Calculations on PbPtO₂ (Imma) with hybrid DFT (HSE06) yield a magnetic moment of 0.00 μB per atom. With DFT (r2SCAN), we obtain for BaAs2O6 (P-31m) a magnetic moment of 0.00 μB per atom. Calculations on Li₂CaHfO₄ (I-4m2) with DFT (r2SCAN) yield a magnetic moment of 0.00 μB per atom. With r2SCAN+rVV10, we obtain for Zr₂Ti₃PtSb₃ (P6₃/mcm) a magnetic moment of 0.00 μB per atom. Calculations on Ca₃Ga₂N₄ (Pnnm) with DFT (r2SCAN) yield a magnetic moment of 0.00 μB per atom. With DFT (r2SCAN), we obtain for VP₄ (C2/c) a magnetic moment of 0.00 μB per atom. With DFT (r2SCAN), we obtain for NaCaIr (F-43m) a magnetic moment of 0.00 μB per atom. With r2SCAN+rVV10, we obtain for Ti₂SnS₅ (C2/m) a magnetic moment of 0.00 μB per atom. With r2SCAN+rVV10, we obtain for LaCoC (Cmcm) a magnetic moment of 0.36 μB per atom. With DFT (r2SCAN), we obtain for TlTaF₆ (R-3) a magnetic moment of 0.00 μB per atom. With DFT (r2SCAN), we obtain for Cs₂ZnSn (I4/m) a magnetic moment of 0.00 μB per atom. With DFT (r2SCAN), we obtain for Sc₂Hf₅O₁₃ (P1) a magnetic moment of 0.00 μB per atom. With DFT (r2SCAN), we obtain for SrMgBiSb (P4/nmm) a magnetic moment of 0.00 μB per atom. Calculations on CsBePO₄ (F-43m) with hybrid DFT (HSE06) yield a magnetic moment of 0.00 μB per atom. With DFT (r2SCAN), we obtain for SmScSb (I4/mmm) (remark: 4f moments left out; the magnetic order is undecided) a magnetic moment of 0.49 μB per atom. Calculations on Cs2ThI3Cl3 (P3) with DFT (r2SCAN) yield a magnetic moment of 0.00 μB per atom.